When tetragonal ZrGa intermetallic (space group P4/mmm, tetragonal) is calculated with BEEF-vdW, the unit cell volume is 38.02 Å³ and the number of atoms in the cell is 2.

When Li2SiSe3 (space group Imm2) is calculated with SG4, the unit cell volume is 267.3 Å³, the number of atoms in the cell is 12 and the volume per atom is 22.28 Å³.

We ran HSE06 on Ca3Mg6Sb2PAs3 (space group P31m) and found that its unit cell volume (Z = 1) is 370.5 Å³.

We ran r²SCAN on tetragonal strontium indium aluminum sulfide SrInAlS₄ (space group P4/nbm, tetragonal) and found that its unit cell volume (Z = 2) is 358.0 Å³ and its volume per atom is 25.57 Å³.

We ran r²SCAN on Hf5ZrZn2O2 (space group Amm2) and found that its unit cell volume is 325.9 Å³ and its number of formula units Z is 2.

When trigonal Mg₂GeO₄ (space group P-3m1, trigonal) is calculated with PBEsol, the unit cell volume (14 atoms) is 154.7 Å³ and the volume per atom is 11.05 Å³.

We ran r2SCAN+rVV10 on monoclinic sodium indium iodide NaInI₄ (space group P2₁/c, monoclinic) and found that its unit cell volume (Z = 4) is 983.0 Å³.

We ran r2SCAN+rVV10 on hexagonal Cr₄C₂SCl₂ (space group P6₃/mmc, hexagonal) and found that its unit cell volume (Z = 2) is 237.8 Å³.

When triclinic BiTlNa₂IBr₅ (space group P1, triclinic) is calculated with PBEsol, the unit cell volume (10 atoms) is 345.3 Å³.

When monoclinic KNa₂Nb₂O₁₄P₃ (space group Cc, monoclinic) is calculated with r²SCAN, the unit cell volume (Z = 4) is 1133 Å³ and the volume per atom is 12.88 Å³.

When orthorhombic cesium cadmium gold sulfide CsCdAuS₂ (space group Cmme, orthorhombic) is calculated with r²SCAN, the unit cell volume is 576.2 Å³, the number of atoms in the cell is 20 and the volume per atom is 28.81 Å³.

When hexagonal rhenium carbide Re₂C (space group P6₃/mmc, hexagonal) is calculated with revTPSS, the unit cell volume is 68.28 Å³ and the number of formula units Z is 2.

We ran PBE+D3(BJ) on trigonal indium gallium selenide In₂GaSe₄ (space group P3m1, trigonal) and found that its unit cell volume is 190.9 Å³, its number of atoms in the cell is 7 and its volume per atom is 27.27 Å³.

When cubic Ba₆N₂AsP (space group Fm-3m, cubic) is calculated with r²SCAN, the unit cell volume is 1256 Å³ and the number of atoms in the cell is 40.

When Sn3MgO4 (space group Amm2) is calculated with PET-MAD-S 1.6+D3(BJ) (machine-learned potential), the unit cell volume is 279.7 Å³ and the number of formula units Z is 2.

We ran r²SCAN on triclinic scandium oxide ScO₂ (space group P-1, triclinic) and found that its unit cell volume (9 atoms) is 98.50 Å³ and its volume per atom is 10.94 Å³.

When orthorhombic MgHBr (space group Pbca, orthorhombic) is calculated with r2SCAN+rVV10, the unit cell volume (24 atoms) is 445.2 Å³.

We ran r²SCAN on hexagonal scandium cobalt gallium germanide Sc₃CoGa₃Ge₂ (space group P-62m, hexagonal) and found that its unit cell volume is 149.8 Å³, its number of formula units Z is 1 and its volume per atom is 16.65 Å³.

When ErBiGeO5 (space group Pbca) is calculated with r²SCAN, the unit cell volume is 887.0 Å³ and the number of formula units Z is 8.

When monoclinic ordered La₃NSe₁.₅S₀.₅ (space group C2, monoclinic) is calculated with r²SCAN, the unit cell volume is 588.7 Å³ and the number of atoms in the cell is 24.

We ran HSEsol on rhombohedral Sn₁₄Te₁₃S (space group R3, rhombohedral) and found that its unit cell volume (hexagonal axes) is 2601 Å³ and its number of atoms in the cell is 84.

When trigonal calcium tin selenide CaSn₂Se₃ (space group P-3m1, trigonal) is calculated with r²SCAN, the unit cell volume (Z = 1) is 164.1 Å³.

We ran PBE on orthorhombic ErNiAl₄ intermetallic (space group Cmcm, orthorhombic) and found that its unit cell volume is 410.2 Å³ and its number of atoms in the cell is 24.

When monoclinic C₇H₃F₂Sb (space group P2₁/m, monoclinic) is calculated with rVV10, the unit cell volume is 335.2 Å³ and the number of formula units Z is 2.

We ran rev-vdW-DF2 on orthorhombic Be₄KAs₂Se₂ (space group Amm2, orthorhombic) and found that its unit cell volume (18 atoms) is 379.1 Å³ and its volume per atom is 21.06 Å³.

When hexagonal CuBS₂ (space group P6₃/m, hexagonal) is calculated with r²SCAN, the unit cell volume is 470.2 Å³ and the number of atoms in the cell is 24.

When monoclinic Bi₅Sb₃Te₃Se₃ (space group Cm, monoclinic) is calculated with PBE, the unit cell volume is 925.5 Å³, the number of formula units Z is 2 and the volume per atom is 33.05 Å³.

When tetragonal YSc₂Rh₃ intermetallic (space group P4/mmm, tetragonal) is calculated with MS-B86bl, the unit cell volume is 107.1 Å³, the number of atoms in the cell is 6 and the volume per atom is 17.86 Å³.

When tetragonal Hf₄Al intermetallic (space group I4/m, tetragonal) is calculated with SevenNet-0 (machine-learned potential), the unit cell volume is 209.6 Å³ and the number of atoms in the cell is 10.

We ran r2SCAN+rVV10 on tetragonal ordered Mg₀.₅Cd₀.₅Se (space group I-42d, tetragonal) and found that its unit cell volume (16 atoms) is 433.9 Å³ and its volume per atom is 27.12 Å³.

We ran r²SCAN on trigonal CaSn₅ intermetallic (space group P-3m1, trigonal) and found that its unit cell volume (12 atoms) is 323.8 Å³.

We ran SevenNet-l3i5 (machine-learned potential) on rhombohedral aluminum zirconium titanium oxide Al₄ZrTi₂O₁₂ (space group R-3, rhombohedral) and found that its unit cell volume (hexagonal axes, 57 atoms) is 572.3 Å³.